Within PET-MAD-S 1.6 (machine-learned potential), AgPt4La (P-6m2, hexagonal) is found to have an elastic tensor component C44 of 51.88 GPa, a VRH Poisson's ratio of 0.325, an aggregate compressional wave velocity VP of 4.032 km/s, a S-wave velocity of the polycrystalline material of 2.052 km/s and an elastic-constant Debye temperature TD of 256.7 K.
Within SevenNet-0 (machine-learned potential), CoMnTi6 (I4/mmm, tetragonal) is found to have an elastic tensor component C44 of 35.23 GPa, a VRH Poisson's ratio of 0.395, an aggregate compressional wave velocity VP of 5.216 km/s, a S-wave velocity of the polycrystalline material of 2.172 km/s and an elastic-constant Debye temperature TD of 292.7 K.
Within PET-OMAD-S (machine-learned potential), MgGeN2 (R-3m, rhombohedral) is found to have an elastic tensor component C44 of 123.7 GPa, a VRH Poisson's ratio of 0.186, an aggregate compressional wave velocity VP of 8.502 km/s, a S-wave velocity of the polycrystalline material of 5.280 km/s and an elastic-constant Debye temperature TD of 819.4 K.
Li2AgBiF6 (R3) was studied in PET-MAD-S 1.6+D3(BJ) (machine-learned potential), where its elastic tensor component C44 equals 22.67 GPa, its VRH Poisson's ratio equals 0.282, its aggregate compressional wave velocity VP equals 3.543 km/s, its S-wave velocity of the polycrystalline material equals 1.951 km/s and its elastic-constant Debye temperature TD equals 287.2 K.
Sr2SeI2 (R-3m, rhombohedral) was studied in SevenNet-0+D3(BJ) (machine-learned potential), where its elastic tensor component C44 equals 5.58 GPa and its VRH Poisson's ratio equals 0.310.
Within GGA-PBEsol, ZrSiSe (P4/nmm, tetragonal) is found to have an elastic tensor component C44 of 88.20 GPa, a Γ-point frequency of the computational cell's topmost phonon branch of 380.1 1/cm, a VRH Poisson's ratio of 0.229, an aggregate compressional wave velocity VP of 5.784 km/s, a S-wave velocity of the polycrystalline material of 3.431 km/s and an elastic-constant Debye temperature TD of 431.2 K.
Within GGA-PBEsol, CrSrF6 (Fm-3m, cubic) is found to have an elastic tensor component C44 of 6.60 GPa, a max. atomic spin moment ms of 1.684 μ_B and a VRH Poisson's ratio of 0.335.
Within GGA-PBEsol, Fe4TaV (F-43m, cubic) (remark: doubtful) is found to have an elastic tensor component C44 of 136.6 GPa, a max. atomic spin moment ms of 1.057 μ_B, a VRH Poisson's ratio of 0.260, an aggregate compressional wave velocity VP of 5.869 km/s, a S-wave velocity of the polycrystalline material of 3.345 km/s and an elastic-constant Debye temperature TD of 485.2 K.